With r2SCAN, we obtain for Ni3AlSi (C2/m) an energy width ΔE of the hyperbolic window of 0.00 eV and an average imaginary part of the interband relative permittivity (800–2500 nm) of 29.
With r2SCAN, we obtain for BaDyCuTe3 (Cmcm) (remark: 4f levels left out) a calculated smallest direct gap of 1.09 eV.
With r2SCAN, we obtain for calcium hafnium oxide (CaHfO3) (Cmcm) an energy above the convex hull of 32 meV/atom, an atomisation energy per atom of 7.02 eV/atom, a ρ_calc of 6.88 g/cc and a DFT+SOC formation energy of -3.620 eV/atom. Experimentally, CaHfO3 (Pnma) has a formation enthalpy of -433 kcal/mol, or -3.755 eV/atom (298 K).
With HSE06 + spin-orbit coupling, we obtain for electrons in TaGa3 (I4/mmm) a thermoelectric power at 900 K and a carrier density of 1e+18 cm⁻³ of -17 μV K⁻¹, a thermoelectric power at 900 K and a carrier density of 1e+19 cm⁻³ of -17 μV K⁻¹, a thermoelectric power at 900 K and a carrier density of 1e+20 cm⁻³ of -21 μV K⁻¹ and a thermoelectric power at 900 K and a carrier density of 1e+21 cm⁻³ of -50 μV K⁻¹.
Calculations on YPtAl2 (Pnma) with r2SCAN yield a mean Y Bader volume of 15.8 Å3, a mean Pt Bader volume of 36.3 Å3 and a mean Al Bader volume of 11.9 Å3.
Calculations on LaPtIn5 (P4/mmm) with r2SCAN yield an elastic modulus c11 of 129 GPa, an elastic modulus c12 of 39.0 GPa, an elastic modulus c13 of 45.8 GPa, an elastic modulus c33 of 120 GPa, an elastic modulus c44 of 29.6 GPa and an elastic modulus c66 of 34.3 GPa.
With r2SCAN+U, we obtain for Ag2Co2F7 (I41/amd) a net magnetization of 0.00 Bohr magnetons per atom.
With r2SCAN+U, we obtain for Ti2WO6 (Cmmm) a ρ_calc of 6.39 g/cc and an energy relative to competing phases of 20 meV/atom.
With GW (G₀W₀@r2SCAN), we obtain for Ca3MgB8O16 (P21) a calculated Eg of 9.17 eV.
With r2SCAN, we obtain for the (100) facet of Sr3Al2Sn2 (Immm) (8.9 Å film) a ⟨dNN⟩ of 2.983 Å, a slab thickness d between the centres of the outermost atoms of 7.018 Å and a minimum nearest-neighbour distance of 2.515 Å.
Calculations on Y4Sb3Bi (Pm-3m) with PET-OMat-S (machine-learned potential) yield a G_VRH of 30.02 GPa, a Hill-averaged Young's modulus of 76.34 GPa, an elastic stiffness c11 of 132.1 GPa, an elastic stiffness c12 of 17.39 GPa, an elastic stiffness c44 of 18.86 GPa and a Poisson's ratio νH in the Hill approximation of 0.271.
Calculations on RbGaZrBr6 (P-31c) with r2SCAN+rVV10 yield a DOS effective mass md* of the conduction band of 21 mₑ, a CB effective density of states at room temperature of 2.4e+21 cm^-3, an energy separation between the two lowest conduction bands of 0.00 eV, a valence-band hole effective mass of 11 mₑ, a mdh* of 18 mₑ and a VB effective density of states at room temperature of 1.8e+21 cm^-3.
Calculations on MgPd2CuGa2 (P-3m1) with r2SCAN yield an unscreened Drude plasma frequency ħω_p of 7.95 eV, a minimum unscreened ħω_p over polarizations of 7.70 eV, a lowest plasmon excitation energy of 13.91 eV, a −Re(ε)/Im(ε) at a wavelength of 633 nm of 0.77, a solar absorptance αs (opaque) of 27 % and a visible light transmission (VLT) through a 10 nm film of 41 %.
Calculations on RuFeP4 (P2/m) (+1% biaxial strain in the (001) plane) with MACE-MPA-0 (machine-learned potential) yield a mean atomic volume of 13.9 A^3/atom.
Calculations on sodium chromate(VI) (Na2CrO4) (Cmcm) with r2SCAN yield a mean force-constant self-term for Na of 48 N/m, a mean force-constant self-term for Cr of 1027 N/m and a mean force-constant self-term for O of 268 N/m.
Calculations on MoWRh4Cu2 (Cmmm) with r2SCAN yield a mean atomic volume of 13.6 A^3/atom.